* perfluoropentacene (C22F14) (P2_1/c): r2SCAN+rVV10 mean C Bader volume 8.1 Å3, mean F Bader volume 13.8 Å3
* K3HoSi3O9 (Pmn2_1): r2SCAN shifted to the HSE06 gap long-wavelength index of refraction 1.56, clamped-ion dielectric permittivity ε(∞) 2.43, n at 589 nm 1.57, birefringence Δn at long wavelengths 0.012, birefringence at 589 nm 0.013, Abbe number (νd) 64